Q: What does HISS give for Zn2AlPN4 [I-4]?
A: The band gap calculated with HISS is 5.11 eV and the theoretical smallest vertical gap relative to the band gap Eg, both from HISS is 0.57 eV.